crystal	space group	theory	remark	magnetic moment [μB per formula unit]
tetragonal Ni₃CoMn₃Mg	P4/nmm, #129	r2SCAN	-	14.0
rhombohedral GaScSr₃O₆	R3̄c, #167	r2SCAN	-	0.00
monoclinic CdAgNaSe₂	P2/m, #10	r2SCAN	-	0.00
hexagonal ScCo₂Cu₃O₆	P6₃/mcm, #193	r2SCAN+U	-	0.00
tetragonal Sn₂SiO₆	P4₂/mnm, #136	r2SCAN+rVV10	-	0.00
cubic FeSc	Pm3̄m, #221	PBEsol+SOC	-	0.73
monoclinic CdGeI₄	C2/m, #12	r2SCAN+D4	-	0.00
orthorhombic NiSn₂F₆	Cmce, #64	r2SCAN	another spin order may be lower	2.00
monoclinic sodium tetrasilicate	P2₁/c, #14	r2SCAN+rVV10	-	0.00
hexagonal Ti₂SiN	P6₃/mmc, #194	PBEsol	-	0.00
NpFe2Ge2	I4/mmm	PBEsol	doubtful; another spin order may be lower	2.71
tetragonal Ni₂NdSb₂	P4/nmm, #129	PBEsol+SOC	other calculations of this phase find no net moment	3.35
tetragonal GaVIr₂	I4/mmm, #139	r2SCAN	-	0.5
cubic LaCo₃B	Pm3̄m, #221	LDA	another spin order may be lower	0.66
trigonal AlCo₂Na₃O₆	P3̄m1, #164	r2SCAN+U	-	0.00
tetragonal BiNbTi₂	P4₂/mmc, #131	r2SCAN	-	1.8
normal spinel magnesium orthostannate	Fd3̄m, #227	r2SCAN	-	0.00
cubic caesium silver iron chloride	Fm3̄m, #225	HSEsol	not the ground state	5.0
monoclinic Cu₂Y₂TeSe₃	Cm, #8	HSE06	-	0.00
LiScVS4	P2/m	PBEsol	another spin order may be lower	1.01
tetragonal Sn₂Au₄K	I4̄c2, #120	r2SCAN	-	0.00
tetragonal gallium orthovanadate	P4₂/nmc, #137	r2SCAN	-	0.00
tetragonal CrSrF₄	I4/mcm, #140	PBE	-	0.00
orthorhombic CuPtC₄N₄	Cmcm, #63	r2SCAN+rVV10	-	0.00
tetragonal GaCu₂LaGe	P4/nmm, #129	r2SCAN	-	0.00
monoclinic CdPb₂TeO₆	C2/c, #15	r2SCAN	-	0.00
tetragonal Ni₄CdZnO₈	I4̄m2, #119	PBE	another spin order may be lower	4.00
tetragonal Ni₃Co₃Ru₂	P4mm, #99	SCAN	another spin order may be lower	11.13
Sr3Ni2H9	P-3m1	r2SCAN	-	0.00
Zr4Fe2N	Fd-3m	r2SCAN	-	0.00
triclinic Ir₃CoCr	P1̄, #2	r2SCAN	-	0.00
orthorhombic Hf₃B₄	Immm, #71	r2SCAN	-	0.00